DFT results

r2SCAN predicts that NiRh5Ir6 (Immm) has an energy above hull of 36 meV/atom, a cohesive energy of 6.21 eV/atom, a states at Fermi level of 1.13 per eV per atom, an unenhanced Sommerfeld coefficient of 32.0 mJ/(mol K²), a density of 17.38 g/cm³ and a formation energy with spin-orbit coupling of -0.003 eV/atom.
PBEsol+DMFT gives Sr2CuZnO4 (P4/mmm) (-1% biaxial strain in the (001) plane) an electronic heat capacity coefficient γ of 5.056 mJ/(mol K²).
r2SCAN predicts that PdTeSe (Pmn21) has an energy above hull of 46 meV/atom, a cohesive energy of 3.25 eV/atom, a states at Fermi level of 0.44 per eV per atom, an unenhanced Sommerfeld coefficient of 3.12 mJ/(mol K²), a density of 7.42 g/cm³ and a formation energy with spin-orbit coupling of -0.277 eV/atom.
r2SCAN gives LaCu (Pnma) an energy above hull of 0.0 meV/atom, a cohesive energy of 4.08 eV/atom, a states at Fermi level of 0.60 per eV per atom, an unenhanced Sommerfeld coefficient of 2.84 mJ/(mol K²) and a density of 6.84 g/cm³.